formula; symmetry; functional; result
Ca3SiP4; Pnma; r²SCAN; "hole effective mass along the b axis 0.23 m₀; hole effective mass along [001] 0.99 m₀; m_h* along a 5.6 m₀"
C10H13Cl3CoN4; Cc; r²SCAN+rVV10; "m* of holes at 4° from the normal to (100) 25 m₀; hole effective mass along the b axis 34 m₀"
GeO; Pbcm; r²SCAN+rVV10; "m_h* along a 0.93 m₀; hole effective mass along the b axis 3.1 m₀; hole effective mass along [001] 3.6 m₀"
CaBiTaO5; Pbca; r²SCAN; "m_h* along a 2.9 m₀; hole effective mass along the b axis 7.7 m₀; hole effective mass along [001] 12 m₀"
ordered Mg0.2Hg0.8S; P3m1; r²SCAN+rVV10; effective hole mass parallel to the ab plane 0.72 m₀
FeP4; C2/c; r²SCAN; "m_h at 6° to the (001) plane normal 0.21 m₀; hole effective mass at 6° from the a axis 2.1 m₀; hole effective mass along the b axis 3.5 m₀"
KPb; I4_1/acd; r²SCAN; "effective hole mass parallel to the ab plane 0.44 m₀; hole effective mass along [001] 0.43 m₀"
K3BaPu2O9; Cm; r²SCAN; "hole effective mass at 2° from the a axis 7.0 m₀; hole effective mass along the b axis 7.3 m₀"
KSrBeCl5; C2/c; r²SCAN+rVV10; "m_h* along a 2.9 m₀; hole effective mass along the b axis 9.5 m₀; effective hole mass along the ab-plane normal 16 m₀"
C10H20CdN10O10; P-1; r²SCAN+rVV10; hole effective mass at 2° from the a axis 19 m₀
BeCN2; I-4m2; r²SCAN; "effective hole mass parallel to the ab plane 1.3 m₀; hole effective mass along [001] 0.46 m₀"
NH2TeF5; P21; r²SCAN+rVV10; "hole effective mass at 14° from the a axis 5.5 m₀; hole effective mass along the b axis 7.5 m₀; m_h at 14° to the (001) plane normal 7.6 m₀"
CaPdPt2O6; Cmmm; r²SCAN; "hole effective mass along [001] 0.60 m₀; hole effective mass along the b axis 9.1 m₀; m_h* along a 16 m₀"
C18H15N5O; P-1; r²SCAN+rVV10; "hole mass 16° off the (010) normal 13 m₀; hole mass 13° off [11−1] 31 m₀"
Mg2MoO4; P4_122; r²SCAN+U; "effective hole mass parallel to the ab plane 49 m₀; hole effective mass along [001] 3.5 m₀"
Na2LaAcTe4; P2/m; r²SCAN+rVV10; "m_h* (⊥ bc plane) 0.52 m₀; hole effective mass along [001] 1.9 m₀; hole effective mass along the b axis 1.9 m₀"
CaCoF5; Cm; r²SCAN+U; "hole effective mass at 5° from the a axis 22 m₀; m_h at 5° to the (001) plane normal 29 m₀"
LiFe(SO4)(OH); P2_1/c; r²SCAN+U; hole effective mass along the b axis 20 m₀
SrAuScTe3; Cmcm; r²SCAN+rVV10; "m_h* along a 0.15 m₀; hole effective mass along [001] 0.69 m₀; hole effective mass along the b axis 1.6 m₀"
RbAgBe2F6; C2/c; r²SCAN; "hole effective mass along the b axis 8.0 m₀; m_h* along a 8.1 m₀"
Bi4(Te2O10)(IO3)2Cl2; Cc; r²SCAN; "hole effective mass along [001] 2.5 m₀; hole effective mass along the b axis 23 m₀"
SrMgSi; P6_3/mmc; r²SCAN; "effective hole mass parallel to the ab plane 1.1 m₀; hole effective mass along [001] 0.070 m₀"
AcBiOS2; P4/nmm; r²SCAN; "effective hole mass parallel to the ab plane 0.70 m₀; hole effective mass along [001] 23 m₀"
Ag2BiGaS4; Pmn2_1; r²SCAN; "m_h* along a 0.77 m₀; hole effective mass along the b axis 0.88 m₀; hole effective mass along [001] 1.8 m₀"
RaMnO2Br; Cmcm; r²SCAN+U; "hole effective mass along [001] 2.0 m₀; m_h* along a 18 m₀"
RaAc2MnS5; I4/mcm; r²SCAN+rVV10; "effective hole mass parallel to the ab plane 3.6 m₀; hole effective mass along [001] 1.6 m₀"
Li5AgSe3; C2/c; r²SCAN; "hole effective mass along [001] 0.38 m₀; hole effective mass along the b axis 1.2 m₀; m_h* (⊥ bc plane) 5.4 m₀"
LiPbAuSe2; P2/c; r²SCAN+rVV10; "hole mass 4° off [10−1] 0.28 m₀; hole effective mass along the b axis 0.66 m₀; hole mass 2° off [101] 0.74 m₀"
BiAlO3; P4mm; r²SCAN; "effective hole mass parallel to the ab plane 0.42 m₀; hole effective mass along [001] 2.4 m₀"
AgBi2RhO6; R3; r²SCAN; "effective hole mass parallel to the ab plane 1.4 m₀; hole effective mass along [001] 3.2 m₀"
C13H18N2O4S; P-1; r²SCAN+rVV10; "hole mass 2° off the (010) normal 9.0 m₀; hole effective mass at 2° from the a axis 31 m₀"
Rb2CeTe3; C2/m; r²SCAN+rVV10; "hole effective mass at 6° from the a axis 2.4 m₀; hole effective mass along the b axis 3.0 m₀; m_h at 6° to the (001) plane normal 8.9 m₀"